Simulation summary

Experimentally, Ni2Si (Pnma) has a density of 7.2 g/cm³ (290 K). With r2SCAN, we obtain for Ni2Si (space group P-62m) a distance to the convex hull of 0.0 meV per atom, a cohesive energy E_c of 5.18 eV/atom, a Fermi-level density of states of 0.30 per eV per atom, a band-structure Sommerfeld coefficient γ_band of 2.13 mJ/(mol K²) and a D_calc of 7.51 g cm⁻³. Calculations on BaPt6B3 (space group P1, no. 1) with r2SCAN yield a distance to the convex hull of 71 meV per atom, a cohesive energy E_c of 5.93 eV/atom, a Fermi-level density of states of 0.26 per eV per atom, a band-structure Sommerfeld coefficient γ_band of 6.1 mJ/(mol K²), a D_calc of 13.56 g cm⁻³ and a formation energy with SOC of -0.423 eV/atom. Calculations on YZn3Al (space group I4mm) with r2SCAN yield a distance to the convex hull of 29 meV per atom, a cohesive energy E_c of 2.81 eV/atom, a Fermi-level density of states of 0.33 per eV per atom, a band-structure Sommerfeld coefficient γ_band of 3.90 mJ/(mol K²) and a D_calc of 5.74 g cm⁻³. With PBEsol+DMFT, we obtain for TaRhNi2 (space group I-4m2, no. 119) an electronic heat capacity coefficient of 8.112 mJ/(mol K²). Calculations on Ca2Ge3O8 (space group C2/m, no. 12) with r2SCAN yield an entropy of lattice vibrations at 50 K of 8 J/(mol K), an entropy of lattice vibrations at 100 K of 40 J/(mol K), an entropy of lattice vibrations at 200 K of 126 J/(mol K), an entropy of lattice vibrations at 298 K of 209 J/(mol K), an entropy of lattice vibrations at 600 K of 399 J/(mol K) and an entropy of lattice vibrations at 1000 K of 556 J/(mol K). Calculations on Y2CP (space group P1, no. 1) with r2SCAN yield a distance to the convex hull of 74 meV per atom, a cohesive energy E_c of 5.90 eV/atom, a Fermi-level density of states of 0.19 per eV per atom, a band-structure Sommerfeld coefficient γ_band of 1.76 mJ/(mol K²) and a D_calc of 4.83 g cm⁻³. With r2SCAN, we obtain for D03 Fe3Ga (space group Fm-3m, no. 225) a distance to the convex hull of 65 meV per atom, a cohesive energy E_c of 4.27 eV/atom, a Fermi-level density of states of 1.19 per eV per atom, a band-structure Sommerfeld coefficient γ_band of 11.20 mJ/(mol K²) and a D_calc of 8.10 g cm⁻³. Calculations on BaSrCuO2Se (space group I4/mmm, no. 139) with PBEsol+DMFT yield an electronic heat capacity coefficient of 4.926 mJ/(mol K²). With PBEsol+DMFT, we obtain for Nb2Ge3 (space group I4/mmm, no. 139) an electronic heat capacity coefficient of 6.085 mJ/(mol K²). With r²SCAN+DMFT at 600 K with a fixed double counting, we obtain for HfTi3N (space group Pmn2_1, no. 31) a share of the density of states projected onto magnetic ions at the poorer gap edge in dynamical mean-field theory (0 if there is no gap or a wide band sets it) of 0.00 % and an electronic heat capacity coefficient by DMFT of 8.0 mJ/(mol K²). With PBEsol+DMFT, we obtain for the MoCu (101) surface (space group P4/mmm, no. 123) (8.7 Å thick film) an electronic heat capacity coefficient of 3.694 mJ/(mol K²). Calculations on La2SiO4Te (space group Pbcm, no. 57) with r2SCAN yield a heat capacity C_v at 50 K of 40.0 J/(mol K), a heat capacity C_v at 100 K of 84.0 J/(mol K), a heat capacity C_v at 200 K of 130.4 J/(mol K), a heat capacity C_v at 298 K of 154.4 J/(mol K), a heat capacity C_v at 600 K of 184.0 J/(mol K) and a heat capacity C_v at 1000 K of 193.6 J/(mol K). With r2SCAN, we obtain for Sc4MgPd2Ag (space group R-3m, no. 166) a distance to the convex hull of 52 meV per atom, a cohesive energy E_c of 4.11 eV/atom, a Fermi-level density of states of 0.69 per eV per atom, a band-structure Sommerfeld coefficient γ_band of 12.96 mJ/(mol K²) and a D_calc of 5.62 g cm⁻³. Calculations on Ba2CaGa2P4 (space group C2/m, no. 12) with r²SCAN+rVV10 yield a heat capacity C_v at 50 K of 65.7 J/(mol K), a heat capacity C_v at 100 K of 135.0 J/(mol K), a heat capacity C_v at 200 K of 191.7 J/(mol K), a heat capacity C_v at 298 K of 207.9 J/(mol K), a heat capacity C_v at 600 K of 220.5 J/(mol K) and a heat capacity C_v at 1000 K of 223.2 J/(mol K). With r2SCAN, we obtain for Y2ZnAl3 (space group Fmmm, no. 69) a distance to the convex hull of 14 meV per atom, a cohesive energy E_c of 3.95 eV/atom, a Fermi-level density of states of 0.44 per eV per atom, a band-structure Sommerfeld coefficient γ_band of 6.24 mJ/(mol K²) and a D_calc of 4.30 g cm⁻³. Calculations on Sc3CoZn (space group Fmmm, no. 69) with r2SCAN yield a distance to the convex hull of 66 meV per atom, a cohesive energy E_c of 3.89 eV/atom, a Fermi-level density of states of 0.56 per eV per atom, a band-structure Sommerfeld coefficient γ_band of 6.60 mJ/(mol K²) and a D_calc of 4.65 g cm⁻³. Calculations on NiAu4Zn5 (space group P4/mmm, no. 123) with r2SCAN yield a distance to the convex hull of 21 meV per atom, a cohesive energy E_c of 2.79 eV/atom, a Fermi-level density of states of 0.29 per eV per atom, a band-structure Sommerfeld coefficient γ_band of 6.8 mJ/(mol K²), a D_calc of 13.16 g cm⁻³ and a formation energy with SOC of -0.222 eV/atom. With PBEsol+DMFT, we obtain for TaW2Ti (space group C2/m, no. 12) an electronic heat capacity coefficient of 11.788 mJ/(mol K²). With PBEsol+DMFT, we obtain for Co4Ni3Ag (space group P2/m, no. 10) an electronic heat capacity coefficient of 180.16 mJ/(mol K²). Calculations on Hf7ZrO16 (space group I-4m2) with r2SCAN yield an entropy of lattice vibrations at 50 K of 43 J/(mol K), an entropy of lattice vibrations at 100 K of 139 J/(mol K), an entropy of lattice vibrations at 200 K of 331 J/(mol K), an entropy of lattice vibrations at 298 K of 494 J/(mol K), an entropy of lattice vibrations at 600 K of 852 J/(mol K) and an entropy of lattice vibrations at 1000 K of 1142 J/(mol K). Calculations on SrNi6Ga12 (space group R-3m) with r2SCAN yield a distance to the convex hull of 108 meV per atom, a cohesive energy E_c of 3.70 eV/atom, a Fermi-level density of states of 0.26 per eV per atom, a band-structure Sommerfeld coefficient γ_band of 11.8 mJ/(mol K²) and a D_calc of 7.32 g cm⁻³. Calculations on PdSb with r2SCAN yield a relative formation volume ΔV_f/V_elements of -11.3 %, a formation energy relative to the pure elements of -84.2 kJ/mol and an energy above the convex hull of competing phases of -6.6 kJ/mol. In the lab, V2GeC (P63/mmc) shows a Sommerfeld coefficient of 19 mJ/(mol K²) (MAX phase, low-temperature heat capacity). With r²SCAN with the coupling to phonons, we obtain for MAX-phase V2GeC a linear specific heat coefficient at the r2SCAN level of 9.52 mJ/(mol K²). With r2SCAN, we obtain for Sc5GaSn3 (space group P6_3/mcm, no. 193) a distance to the convex hull of 0.0 meV per atom, a cohesive energy E_c of 4.37 eV/atom, a Fermi-level density of states of 0.92 per eV per atom, a band-structure Sommerfeld coefficient γ_band of 19.53 mJ/(mol K²), a D_calc of 5.46 g cm⁻³ and a formation energy with SOC of -0.733 eV/atom.